{"compound": "Pb(SH)Br", "space_group": "C2/m", "method": "r²SCAN+rVV10", "average net Bader charge per Pb atom [e]": 1.14, "average net Bader charge per H atom [e]": 0.02, "average net Bader charge per S atom [e]": -0.51, "average net Bader charge per Br atom [e]": -0.65}